Calculated properties

compound & space group & system & functional & result \\
\hline
wadeite (K$_{2}$O$_{9}$Si$_{3}$Zr) & - & point defect F$_{\mathrm{O}}$, 12i site, fractional coordinates 0.02, 0.76, 0.62, growth regime where this defect forms most readily & r2SCAN with HSE06 band edges & formation energy with the Fermi level at midgap 0.02 eV \\
CaHfSe$_{3}$ & P6$_{3}$/mmc & - & r2SCAN+rVV10 & volumetric mass density 5.76 g/cc \\
AgBr$_{5}$CsLa & C2/c & - & r2SCAN+rVV10 & mean energy of the filled lanthanum 4f states measured from the valence band edge -1.34 eV; number of 4p electrons per bromine atom in filled states 5.5; mean energy of the filled bromine 4p states measured from the valence band edge -1.77 eV \\
AgAlO$_{4}$Si & I$\bar{4}$ & electrons in the conduction band & HSE06 + spin-orbit coupling & Seebeck coefficient at 900 K and a carrier concentration of 1e+18 cm⁻³ -539 μV K⁻¹; Seebeck coefficient at 900 K and a carrier concentration of 1e+19 cm⁻³ -342 μV K⁻¹; Seebeck coefficient at 900 K and a carrier concentration of 1e+20 cm⁻³ -159 μV K⁻¹ \\
YGaCO & R-3m & on the lattice of YAlCO & HSE06 & average nearest-neighbor distance ⟨d$_{NN}$⟩ 2.072 Å; average distance from the Ga site to its first coordination shell 1.902 Å \\
Mo3Zn3C & Fd-3m & - & r²SCAN & elastic constant C$_{11}$ 396 GPa; elastic constant C$_{12}$ 138 GPa; elastic constant C$_{44}$ 136 GPa \\
InIrRuY$_{2}$ & Imm2 & - & r²SCAN & real part of the dielectric function at 633 nm 2.2; imaginary part of the relative permittivity at 633 nm 15 \\
WCu3Al4 & Cmmm & - & PBEsol & heat of formation -0.14 eV atom⁻¹ \\
cubic InAs (111)A/rhombohedral Bi$_{2}$GeTe$_{4}$ (0001) & - & - & r2SCAN+rVV10 & W$_{sep}$ 0.420 J/m^2; shortest interfacial contact distance 2.55 Å; interface dipole 0.158 eV \\
B$_{3}$Rh$_{7}$Zn$_{5}$ & Pmma & - & r²SCAN & average QTAIM atomic volume of Rh 15.2 Å3; average QTAIM atomic volume of Zn 11.1 Å3; average QTAIM atomic volume of B 6.7 Å3 \\
Ba2OI2 & Ibam & - & r2SCAN+rVV10 & V$_{zz}$(Ba) 16.9 ×10²¹ V/m²; Ba quadrupolar asymmetry parameter η$_{Q}$ 0.39; magnitude of C$_{Q}$(Ba) 96.7 MHz; maximum barium nuclear quadrupole resonance (NQR) frequency 49.5 MHz; V$_{zz}$(O) -0.55 ×10²¹ V/m²; O quadrupolar asymmetry parameter η$_{Q}$ 0.17 \\
C$_{2}$GaV$_{3}$ (10$\bar{1}$1) & P6$_{3}$/mmc & terminated by V over C, Ga (out of GaC), V, V, V, C (out of GaC) and C & r²SCAN & work function Φ 3.70 eV \\
NbNpO$_{6}$Rb & Imma & - & r²SCAN & electron effective mass along [100] 1.9 m_0; electron effective mass along c 2.1 m_0; electron effective mass along b 2.4 m_0 \\
orthorhombic NiGe & Pnma & - & r2SCAN+rVV10 & DOS near E$_{F}$ (about ±0.2 eV) 0.297 states/eV per atom \\
V3Co5 & Cmmm & - & r²SCAN & reflectivity for light of wavelength 450 nm 64 %; reflectivity for light of wavelength 550 nm 60 %; reflectivity for light of wavelength 633 nm 60 %; reflectivity for light of wavelength 650 nm 60 % \\
3R-Se$_{2}$W & - & - & HSE06 + spin-orbit coupling & intrinsic carrier density at 900 K 2.5e+16 cm^-3 \\